Simulation summary

[DFT (PBEsol)] titanium nitride (TiN) (P6₃/mmc): unit cell volume (Z = 2) = 37.15 Å³, volume per atom = 9.287 Å³
[HSEsol] Ta-Mo-Pt compound Ta₂MoPt (P4/mmm): unit cell volume = 65.04 Å³, number of atoms in the cell = 4, volume per atom = 16.26 Å³
[DFT (PBEsol)] Ba₂Ni₂As₂N (P1̄): unit cell volume = 142.0 Å³, number of atoms in the cell = 7, volume per atom = 20.28 Å³
[r2SCAN meta-GGA] Cs-Mg-Bi compound CsMgBi (P6₃/mmc): unit cell volume (6 atoms) = 260.9 Å³, volume per atom = 43.48 Å³
[WC] Cu: unit cell volume (4 atoms) = 44.90 Å³
[SevenNet-0 (machine-learned potential)] LuZrSbO6 (P312): unit cell volume = 119.1 Å³, number of formula units Z = 1
[HSEsol] titanium niobium molybdenum nitride (TiNb₂MoN₄) (P3m1): unit cell volume (Z = 1) = 79.90 Å³
[r2SCAN meta-GGA] CaGe₃S₄ (Cmcm): unit cell volume = 708.8 Å³, number of formula units Z = 4
[r2SCAN+D3(BJ)] GeGaSbSe (P3m1): unit cell volume (4 atoms) = 109.1 Å³
[r2SCAN meta-GGA] Y-Hf-Pt compound YHfPt₆ (P4/mmm): unit cell volume = 132.9 Å³, number of formula units Z = 1, volume per atom = 16.62 Å³
[r2SCAN meta-GGA] Pu6HfO12 (R-3): unit cell volume (hexagonal axes) = 836.2 Å³, number of formula units Z = 3
[r2SCAN meta-GGA] K₂(H₂O₂)(C₂O₄) (C2/c): unit cell volume (Z = 4) = 594.7 Å³, volume per atom = 12.39 Å³
[r2SCAN meta-GGA] ScHf2Ga3 (Imm2): unit cell volume = 903.8 Å³, number of formula units Z = 8, volume per atom = 18.83 Å³
[MACE-MPA-0 (machine-learned potential)] Co-Cu-Sn compound CoCu₃Sn₄ (P4/mmm) (remark: doubtful: it relaxed to a cell whose proportions differ from the given one's by over 8%): unit cell volume (Z = 1) = 146.4 Å³, volume per atom = 18.29 Å³
[PET-MAD-S 1.6 (machine-learned potential)] Ni2B (I4/mcm): unit cell volume (Z = 4) = 102.7 Å³
[HSE06+D3(BJ)] TiPtSe₃Te (P3m1): unit cell volume (6 atoms) = 127.9 Å³